DFT results

| formula | method | W_sep [J/m²] | shortest distance across the interface [Å] | work function of Ti5Te4 minus that of Nb [eV] |
|---|---|---|---|---|
| tetragonal Ti5Te4(110)/body-centered cubic Nb(110) | r²SCAN+rVV10 | 2.14 | 2.70 | -0.98 |